* Tl2BaS2 in P-3m1: r²SCAN magnetic moment 0.00 μB/formula unit
* NiP in P63/mmc: GGA-PBE magnetic moment 0.00 μB/formula unit